| Formula | Space group | Theory | Result |
|---|---|---|---|
| SrLiP | P63/mmc, no. 194 | r²SCAN | rms displacement along one axis at 298 K (Li) 0.131 Å; rms displacement along one axis at 298 K (Sr) 0.100 Å; rms displacement along one axis at 298 K (P) 0.093 Å |
| parawollastonite (CaSiO3) | P21/c | r²SCAN | rms displacement along one axis at 298 K (Ca) 0.080 Å; rms displacement along one axis at 298 K (Si) 0.068 Å; rms displacement along one axis at 298 K (O) 0.092 Å |
| Ca4SrP8 | C2/m, no. 12 | r²SCAN | rms displacement along one axis at 298 K (Sr) 0.099 Å; rms displacement along one axis at 298 K (Ca) 0.097 Å; rms displacement along one axis at 298 K (P) 0.085 Å |
| SrScO(AsO4) | C2/c | r²SCAN | rms displacement along one axis at 298 K (Sr) 0.106 Å; rms displacement along one axis at 298 K (Sc) 0.077 Å; rms displacement along one axis at 298 K (As) 0.069 Å; rms displacement along one axis at 298 K (O) 0.097 Å |
| MgBa2F6 | P-3m1, no. 164 | r²SCAN | rms displacement along one axis at 298 K (Ba) 0.087 Å; rms displacement along one axis at 298 K (Mg) 0.083 Å; rms displacement along one axis at 298 K (F) 0.112 Å |
| AlZn2CuTe4 | I-42m, no. 121 | r²SCAN+rVV10 | rms displacement along one axis at 298 K (Cu) 0.127 Å; rms displacement along one axis at 298 K (Zn) 0.120 Å; rms displacement along one axis at 298 K (Al) 0.106 Å; rms displacement along one axis at 298 K (Te) 0.101 Å |
| Ta2MoO6 | P-31m | r²SCAN+U | rms displacement along one axis at 298 K (Ta) 0.060 Å; rms displacement along one axis at 298 K (Mo) 0.055 Å; rms displacement along one axis at 298 K (O) 0.072 Å |
| β-BiKS2 | - | r²SCAN+rVV10 | rms displacement along one axis at 298 K (K) 0.127 Å; rms displacement along one axis at 298 K (Bi) 0.110 Å; rms displacement along one axis at 298 K (S) 0.107 Å |
| Cr3GaZn2Se8 | R-3m, no. 166 | r²SCAN | rms displacement along one axis at 298 K (Zn) 0.098 Å; rms displacement along one axis at 298 K (Ga) 0.103 Å; rms displacement along one axis at 298 K (Cr) 0.080 Å; rms displacement along one axis at 298 K (Se) 0.083 Å |
| Tm2MgSe4 | Fd-3m | r²SCAN+rVV10 | rms displacement along one axis at 298 K (Tm) 0.102 Å; rms displacement along one axis at 298 K (Mg) 0.109 Å; rms displacement along one axis at 298 K (Se) 0.101 Å |
| AlCu2Ba2F12 | P-1, no. 2 | r²SCAN | rms displacement along one axis at 298 K (Ba) 0.101 Å; rms displacement along one axis at 298 K (Cu) 0.083 Å; rms displacement along one axis at 298 K (Al) 0.082 Å; rms displacement along one axis at 298 K (F) 0.110 Å |
| MoGa2InO6 | C2/c, no. 15 | r²SCAN+U | rms displacement along one axis at 298 K (In) 0.067 Å; rms displacement along one axis at 298 K (Ga) 0.066 Å; rms displacement along one axis at 298 K (Mo) 0.059 Å; rms displacement along one axis at 298 K (O) 0.078 Å |